First-principles data

Calculations on CsCl-type RhIn (+0.8% isotropic strain within the (110) plane) with HSE yield a minimum optical phonon frequency ω_min at the Γ point (imaginary modes negative) of 162.7 cm⁻¹.
Calculations on CoZn3 (1 1 2) (space group I4/mmm) with r2SCAN+rVV10 yield an E_surf of 1.62 J/m2.
Calculations on Sr2BiScO6 (space group P21/c) with r²SCAN yield a vibrational Helmholtz free energy at 50 K of 55 meV per atom, a vibrational Helmholtz free energy at 100 K of 53 meV per atom, a vibrational Helmholtz free energy at 200 K of 41 meV per atom, a vibrational Helmholtz free energy at 298 K of 21 meV per atom, a vibrational Helmholtz free energy at 600 K of -78 meV per atom and a vibrational Helmholtz free energy at 1000 K of -267 meV per atom.
With GGA-PBEsol, we obtain for CaMgSi3 (space group Pmn21) a minimum optical phonon frequency ω_min at the Γ point (imaginary modes negative) of -38.66 cm⁻¹.
With MACE-MPA-0 (machine-learned potential), we obtain for NaGaAsH (space group P63mc) (remark: without LO-TO splitting) a highest phonon wavenumber at q = 0 (without LO–TO splitting) of 1499 cm⁻¹.
Calculations on a N substitutional on O in GaGeO3 (space group P-31m) with r2SCAN with HSE06 band edges (remark: further charges may be stable) yield a ZPL position for hole capture by a center of charge -1 of 2.07 eV, a lattice reorganization energy λ (h⁺ capture, initial q = -1) of 0.94 eV, a ⟨ħω⟩ (h⁺ capture, initial q = -1) of 52 meV, a lower bound on the electron–phonon coupling strength (Huang–Rhys S) for hole capture at defect charge -1 of 18.1, a classical nonradiative hole-trapping barrier (defect charge -1 before capture) of 0.34 eV and a peak emission energy Eem for hole capture at charge -1 (if radiative) of 1.13 eV.
With r2SCAN+rVV10, we obtain for KTlCdCl4 (space group P21/m) a formation energy from the elements of -1.57 eV/atom.
With r²SCAN, we obtain for Li3Mn2NpSe6 (space group C2/m) a number of electrons in occupied 3d states per Mn atom of 5.3, a centre of gravity of the occupied Mn 3d states with respect to the Fermi energy of -3.30 eV, a number of electrons in occupied 6d states per Np atom of 2.4, a number of electrons in occupied 5f states per Np atom of 4.0, a centre of gravity of the occupied Np 5f states with respect to the Fermi energy of -1.18 eV and a number of electrons in occupied 4p states per Se atom of 4.8.
Calculations on InGaP2 (space group R3m) (ordering with R3m symmetry, 12% of pairs unlike) with GGA-PBEsol yield a mean atomic volume of 22.7 A^3/atom.
Calculations on Mn4CuAlC2 (space group P-6m2) with r²SCAN yield a plasma frequency ωp of 1.71 eV, a Fermi-surface rms average of vF of 2.36 ×10⁵ m/s, a ρ·λ of 42.6 ×10⁻¹⁶ Ω m², a lowest plasma frequency ωp of 1.18 eV, a largest principal plasma frequency of 1.92 eV and a figure of merit ρλ along the optimal transport axis of 32.8 ×10⁻¹⁶ Ω m².
With GGA-PBEsol, we obtain for rock-salt MgS (space group Fm-3m) a ΔE relative to P3m1 of -76.42 meV per atom.
With r2SCAN-L, we obtain for a La substitutional on Ca (next to 1 Ca, 12 Pt and 3 Sr) in SrCa3Pt8 (space group Cm) (1 out of 9) (remark: doubtful: it includes the strain energy of another functional's geometry) a substitutional energy of -0.44 eV.
With r²SCAN, we obtain for Au3ZnSb2 (space group I4/mmm) a mean atomic volume of 21.9 A^3/atom.
With r2SCAN+rVV10 shifted to the HSE06 gap, we obtain for AgCuCl4 (space group C2/c) a refractive index n (λ → ∞) of 2.64, an optical permittivity ε_opt of 6.97, an optical anisotropy Δn in the long-wavelength limit of 1.747, a birefringence Δn at 589 nm of 1.903 and a direct absorption onset at α = 1 μm⁻¹ of 1.60 eV.
With r2SCAN+rVV10, we obtain for AgTe3 (space group I4/mmm) a plasma frequency ωp of 6.33 eV, a Fermi-surface rms average of vF of 9.99 ×10⁵ m/s, a ρ·λ of 14.3 ×10⁻¹⁶ Ω m², a lowest plasma frequency ωp of 3.59 eV, a largest principal plasma frequency of 7.33 eV and a figure of merit ρλ along the optimal transport axis of 11.3 ×10⁻¹⁶ Ω m².
Calculations on Sr3Te2S (10-10) (space group P-3m1) (top layer Sr (out of SrTe), then Te (out of SrTe) and SrS) with r2SCAN+rVV10 yield a Δz of surface Sr (positive away from the slab center) of -0.70 Å.